Simulation summary

B<sub>5</sub>CN<sub>4</sub> (space group Pmma, no. 51) | r2SCAN meta-GGA | energy of formation -1.0 eV/atom
Zr<sub>4</sub>Ga<sub>3</sub>Si<sub>5</sub> (space group Cm, no. 8) | PET-OMat-S (machine-learned potential) | energy of formation -0.6 eV/atom
LiMg3HgAuAl2O8 (space group P2/m) | r²SCAN+rVV10 | energy of formation -2.5 eV/atom
In<sub>2</sub>AgSn<sub>2</sub> (space group P-3m1, no. 164) | SOGGA | energy of formation 0.1 eV/atom
Sc<sub>12</sub>C<sub>5</sub>S<sub>7</sub> (space group P-31m, no. 162) | r2SCAN meta-GGA | energy of formation -1.7 eV/atom
Ca<sub>3</sub>Mg (space group Pm-3m, no. 221) | r²SCAN-L (remark: doubtful: it includes the strain energy of another functional's geometry) | energy of formation 0.0 eV/atom
Zn<sub>3</sub>InGaN<sub>4</sub> (space group Pca2<sub>1</sub>, no. 29) | r2SCAN meta-GGA | energy of formation -0.1 eV/atom
K<sub>2</sub>TlCrI<sub>6</sub> (space group R-3, no. 148) | r²SCAN+U+rVV10 | energy of formation -1.0 eV/atom
Sc<sub>3</sub>Sb<sub>2</sub>O<sub>2</sub> (space group C2/m, no. 12) | r2SCAN meta-GGA | energy of formation -2.3 eV/atom
TaRuRhAl (space group I-4m2, no. 119) | HSE06 hybrid DFT | energy of formation -0.9 eV/atom
Sc<sub>2</sub>AsS (space group P6<sub>3</sub>/mmc, no. 194) | PET-OMat-S (machine-learned potential) | energy of formation -1.6 eV/atom
body-centered cubic V | r2SCAN meta-GGA | energy of formation 0.0 eV/atom
ZnPdCuSn (space group I-4m2, no. 119) | r2SCAN meta-GGA | energy of formation -0.2 eV/atom
Ba<sub>3</sub>ScRhBi<sub>4</sub> (space group C2/m, no. 12) | r2SCAN meta-GGA | energy of formation -0.9 eV/atom
Ti<sub>4</sub>MoC<sub>5</sub> (space group R-3m, no. 166) | r2SCAN meta-GGA | energy of formation -0.8 eV/atom
CuAlSSe (space group Pc, no. 7), P1 ordering, 50% unlike pairs | mBEEF (remark: doubtful: it includes the strain energy of another functional's geometry) | energy of formation -0.8 eV/atom
HgMo2Te2Se2 (space group P-3m1) | r²SCAN+rVV10 | energy of formation -0.4 eV/atom
Sc<sub>2</sub>TaC<sub>2</sub> (space group C2/c, no. 15) | HSE06 hybrid DFT | energy of formation -0.8 eV/atom
Cs<sub>2</sub>KMoBr<sub>6</sub> (space group Fm-3m, no. 225) | r²SCAN+U+rVV10 | energy of formation -1.6 eV/atom
Y<sub>2</sub>O<sub>2</sub>(CN<sub>2</sub>) (space group P-3m1, no. 164) | r2SCAN meta-GGA | energy of formation -2.4 eV/atom
Cu<sub>3</sub>Ru<sub>4</sub>O<sub>12</sub> (space group Im-3, no. 204) | r²SCAN+U | energy of formation -1.1 eV/atom
Zr<sub>6</sub>SiAs<sub>2</sub> (space group P-62m, no. 189) | HSE06 hybrid DFT | energy of formation -1.0 eV/atom
Ba<sub>3</sub>CaIr<sub>2</sub>Ag<sub>2</sub>N<sub>2</sub> (space group Fmmm, no. 69) | r2SCAN meta-GGA | energy of formation -0.5 eV/atom
Li<sub>2</sub>BeSi<sub>3</sub> (space group I-42d, no. 122) | r2SCAN meta-GGA | energy of formation 0.0 eV/atom